First-principles data

| formula | symmetry | theory | remark | result |
|---|---|---|---|---|
| MgCd2P2 | P-3m1 | DFT (r2SCAN) | - | hole mass in the heaviest direction 0.97 mₑ; holes' distance to the next band at their edge 0.16 eV; electrons' least distance to the next band, among the states near their edge 1.36 eV; holes' least distance to the next band, among the states near their edge 0.00 eV; distance from the electrons' edge to the other spin's 0.00 eV; distance from the holes' edge to the other spin's 0.00 eV |
| P-AuBr | - | DFT (r2SCAN) | - | hole mass in the heaviest direction 17.94 mₑ; holes' distance to the next band at their edge 0.00 eV; electrons' least distance to the next band, among the states near their edge 0.89 eV; holes' least distance to the next band, among the states near their edge 0.00 eV; mean hole mass within the layers in r2SCAN 0.45 mₑ |
| PbSnI4 | Pmc21 | DFT (r2SCAN) | - | hole mass in the heaviest direction 1.77 mₑ; holes' distance to the next band at their edge 0.73 eV; electrons' least distance to the next band, among the states near their edge 0.03 eV; holes' least distance to the next band, among the states near their edge 0.12 eV; distance from the electrons' edge to the other spin's 0.00 eV; distance from the holes' edge to the other spin's 0.00 eV |
| GaSeBr | Pmn21 | a calculation of effective masses (r2SCAN on HSE06+D3's structure, without spin-orbit coupling) | or more | hole mass in the heaviest direction 50 mₑ |
| CsYTe2 | R-3m | r2SCAN+rVV10 | - | hole mass in the heaviest direction 6.59 mₑ; density-of-states mass of the holes 1.14 mₑ; holes' distance to the next band at their edge 0.00 eV; holes' least distance to the next band, among the states near their edge 0.00 eV |
| LiLuO2 | I41/amd | DFT-PBE | - | hole mass in the heaviest direction 12.06 mₑ; density-of-states mass of the holes 4.09 mₑ; holes' distance to the next band at their edge 0.00 eV; holes' least distance to the next band, among the states near their edge 0.00 eV |
| Sr2PdO3 | Immm | DFT (r2SCAN) | or more | hole mass in the heaviest direction 50 mₑ |
| Hg3Br2 | C2/m | r2SCAN+rVV10 | - | hole mass in the heaviest direction 2.02 mₑ; density-of-states mass of the holes 1.57 mₑ; holes' distance to the next band at their edge 1.11 eV; holes' least distance to the next band, among the states near their edge 1.00 eV |